Cs₂AgGaCl₆ (space group Fm3̄m)
functional: r2SCAN+rVV10
crystallographic density Dx: 4.13 g/cm3
decomposition energy (negative if stable): 11 meV atom⁻¹
cohesive energy per atom: 3.27 eV per atom

BaAl5 (space group P6/mmm)
functional: r2SCAN meta-GGA
total magnetic moment per atom: 0.00 Bohr magnetons per atom

LiAgAl₂S₄ (space group I4̄)
functional: r2SCAN meta-GGA
atomic volume: 20.5 Å³/atom

Rb₂TeO₃ (space group C2/m)
functional: r2SCAN+rVV10
crystallographic density Dx: 4.23 g/cm3
decomposition energy (negative if stable): 13 meV atom⁻¹
cohesive energy per atom: 3.76 eV per atom

CeTh₂O₆ (space group P3̄m1)
functional: r2SCAN+rVV10
total magnetic moment per atom: 0.00 Bohr magnetons per atom

Rb₂NiCl₆ (space group Fm3̄m)
functional: DFT (PBE)
crystallographic density Dx: 2.88 g/cm3
cohesive energy per atom: 2.86 eV per atom

Sr₂SnPbO₆ (space group I4/m)
functional: DFT (PBEsol)
remark: doubtful
total (electronic + ionic) dielectric constant: 28.9

CaCeUO₆ (space group P3m1)
functional: DFT (PBEsol)
computed E_gap: 1.85 eV